First-principles data

Q: What does r²SCAN give for MnNiAs2 (Pmn21)?
A: The stiffness matrix element C11 is 138 GPa, the stiffness matrix element C12 is 69.5 GPa, the stiffness matrix element C22 is 168 GPa and the stiffness matrix element C23 is 77.8 GPa.

Q: What does r²SCAN give for BaPdSi₂ (No. 59)?
A: The free-carrier plasma energy without interband screening is 3.99 eV, the smallest principal Drude plasma energy ħω_p is 0.99 eV, the lowest plasmon energy is 12.30 eV, the absorptance averaged over the solar spectrum in the opaque limit is 53 %, the luminous transmittance of a 10 nm thick film is 36 % and the hyperbolic spectral bandwidth Δ(ħω) is 0.80 eV.

Q: What does SCAN give for VAu₂ (No. 63)?
A: The E_f is -0.31 eV/atom.

Task: estimate the r²SCAN+U result for the (001) facet of CaFe₃O₅ (No. 63) (terminated by a half layer of Fe, with O beneath).
Answer: Fe surface-atom displacement along the outward normal, referenced to the slab center -0.31 Å